Calculated properties

## CdI2-type RhTe$_2$
r2SCAN+rVV10 results
Rh–Te nearest-neighbor distance: 2.65 Å